First-principles data

When LiAuF4 (lithium tetrafluoroaurate) [C2/c] (temp. 300 K) is calculated with r²SCAN, the frequency below which heat is carried (50%) is 40 cm-1 and the frequency below which heat is carried (90%) is 198 cm-1.
When BaAgN [C2/m] (at 300 K) is calculated with r2SCAN+rVV10, the frequency below which heat is carried (50%) is 35 cm-1 and the frequency below which heat is carried (90%) is 102 cm-1.
We ran r²SCAN on CaAlSiO4F [C2/c] (at 300 K) and found that its frequency below which heat is carried (50%) is 99 cm-1 and its frequency below which heat is carried (90%) is 386 cm-1.
When B2 Mg1 O5 Sr1 [P21/c] (temp. 600 K) is calculated with r²SCAN, the frequency below which heat is carried (50%) is 65 cm-1 and the frequency below which heat is carried (90%) is 300 cm-1.